Simulation summary

compound	space group	system	theory	remark	result
ZrS2/PtSeTe van der Waals heterostructure	-	-	r2SCAN+rVV10 with HSE06 band edges	unreliable, as it has next to no gap; this method failed a lab check: barrier for holes	hole barrier from the lower sheet into the upper 1.87 eV
strontium aluminum germanide (Sr3Al2Ge4)	C2/m	-	r2SCAN meta-GGA	-	volume 24.6 Å³ per atom
lanthanum nickel oxide (La4NiO8)	Cmmm	-0.5% uniaxial deformation along [001]	DFT (PBEsol)	-	energy relative to the unstrained cell 0.174 meV/atom; uniaxial stress, positive in tension -0.749 GPa
CdLi2SiTe4	I-42m	-	DFT (PBEsol)	without LO-TO splitting	highest zone-center phonon frequency 378 cm⁻¹
scandium indium sulfide (ScInS3)	P2_1/m	+1.5% uniaxial deformation along [010]	r2SCAN+D3(BJ)	-	lowest optical phonon at the zone centre (negative if imaginary) 29.57 cm⁻¹
strontium calcium cadmium bromide (SrCaCdBr6)	P-31c	-	r2SCAN+rVV10	-	electron mass (in the ab plane) 0.48 m_e; electron mass (along c) 0.55 m_e
MnFeGa	P63/mmc	-	r2SCAN meta-GGA	-	density 7.49 g/cm³; energy above competing phases 71 meV/atom; cohesive energy 3.67 eV/atom; states at Fermi level 0.22 per eV per atom
PrZn11	I41/amd	-	r2SCAN meta-GGA	-	states at the Fermi level per eV per atom of its element (Pr 5d) 0.77; states at the Fermi level per eV per atom of its element (Zn 3d) 0.006
NiP2O6	C2/c	at 600 K	r2SCAN+U	-	frequency below which heat is carried (50%) 94 cm-1; frequency below which heat is carried (90%) 539 cm-1
Ti6C5F	C2/m	-	r2SCAN meta-GGA	-	states at the Fermi level 0.32 per eV per atom
TiN	Fm-3m	He migration by the interstitial mechanism, rock-salt	r2SCAN meta-GGA	-	migration barrier (in all three dimensions) 0.80 eV
LaMg3Pd	P21/m	-	r2SCAN meta-GGA	-	mean Bader basin volume (La) 26.0 Å³; mean Bader basin volume (Mg) 17.5 Å³; mean Bader basin volume (Pd) 40.9 Å³
LiCuTiO3	R3c	-	r2SCAN meta-GGA	-	electronic permittivity by r2SCAN 6.90
V3CrAl	C2/m	-	r2SCAN meta-GGA	-	plasma frequency 2.45 eV; rms Fermi velocity 1.72 ×10⁵ m/s; resistivity times mean free path 15.7 ×10⁻¹⁶ Ω m²; lowest plasma frequency 1.34 eV; highest plasma frequency 3.77 eV; resistivity times mean free path along best axis 7.13 ×10⁻¹⁶ Ω m²
manganese niobium vanadium selenide (MnNbVSe4)	Cm	-	r2SCAN meta-GGA	-	largest spin moment within a sphere 4.21 μB
FeRh6Zn	P4/mmm	-	r2SCAN meta-GGA	-	resistivity times mean free path along worst axis 12.7 ×10⁻¹⁶ Ω m²
Bi3O4Br	P4/mmm	-	DFT (PBEsol)	-	lowest optical phonon at the zone centre (negative if imaginary) 55.24 cm⁻¹; mean electronic relative permittivity 6.840; long-wavelength refractive index (mean over directions) 2.615; birefringence (extraordinary less ordinary index) -0.193
vanadium nickel boride (VNiB2)	Pnma	-	r2SCAN meta-GGA	-	permittivity at 633 nm (ε1) 0.13; permittivity at 633 nm (ε2) 18
Dy-Cd-Ga compound DyCdGa	P-62m	-	r2SCAN meta-GGA	-	shear modulus 55 GPa; Young's modulus 134 GPa
FeTa3S6	P6322	(10-11) surface, ending in Ta over S, S, Ta, S, S, Ta, S, S, Ta, S and Fe	r2SCAN meta-GGA	-	work function 4.43 eV
FrBeCl3	C2/m	-	r2SCAN+rVV10 shifted to the HSE06 gap	-	onset of direct absorption at 1 per μm 7.16 eV; calculated onset above band gap 0.20 eV; onset of direct absorption at 10 per μm 7.75 eV; direct absorption at 589 nm 0.00 per μm; efficiency of an ideal solar cell 0.5 μm thick by direct absorption 0.0 %
CsTlMoCl6	P312	-	r2SCAN+U+rVV10 shifted to the HSE06 gap	-	refractive index at long wavelengths 1.94; electronic permittivity 3.78; refractive index at 589 nm 1.91; birefringence at long wavelengths 0.208; birefringence at 589 nm 0.008; onset of direct absorption at 1 per μm 1.22 eV
V-W-Ru compound V4WRu	Cmmm	(001)-plane biaxial strain: -1%	r2SCAN meta-GGA	-	lowest optical phonon at the zone centre (negative if imaginary) 183.8 cm⁻¹
tantalum zinc aluminum carbide (Ta4ZnAlC2)	P-6m2	-	r2SCAN meta-GGA	-	wavelength (dip in reflectance) 440 nm; reflectance (dip in reflectance) 42 %